Computed values

CaP₅ in P2₁/m, monoclinic
functional: DFT-r2SCAN
unit cell volume (Z = 2): 248.3 Å³
volume per atom: 20.69 Å³

AlYBa₂O₅ in Imma, orthorhombic
functional: DFT-PBEsol
unit cell volume: 569.6 Å³
number of atoms in the cell: 36

Hg₃ZnSe₄ in Amm2, orthorhombic
functional: HSE12s
conventional cell volume (16 atoms): 442.4 Å³

Al₃MoTi₄ in P4/mmm, tetragonal
functional: DFT-r2SCAN
cell volume V (Z = 1): 128.1 Å³
volume per atom: 16.02 Å³

Heusler Co₂TiSi
functional: DFT-PBEsol
cell volume V: 183.1 Å³
number of formula units Z: 4

monoclinic InVO4 in C2/m
functional: r²SCAN0
volume of the conventional unit cell (48 atoms): 648.2 Å³

BeMgSe₂ in Pna2₁, orthorhombic
functional: r²SCAN+rVV10
conventional cell volume (Z = 4): 338.9 Å³
volume per atom: 21.18 Å³

CuGdLaO₄ in Cmcm, orthorhombic
functional: DFT-r2SCAN
cell volume: 381.1 Å³
number of formula units Z: 4

Ga₂Al₂IrCo₃ in Pmmm, orthorhombic
functional: DFT-r2SCAN
conventional cell volume (8 atoms): 96.93 Å³
volume per atom: 12.12 Å³

celsian (Al₂BaSi₂O₈)
functional: DFT-r2SCAN
cell volume: 1480 Å³
number of atoms in the cell: 104

Cu₂MgS₂ in P3̄m1, trigonal
functional: DFT-HSE06
unit cell volume (Z = 1): 78.39 Å³

gamma-TeO₂
functional: DFT-r2SCAN
unit cell volume: 188.2 Å³
number of atoms in the cell: 12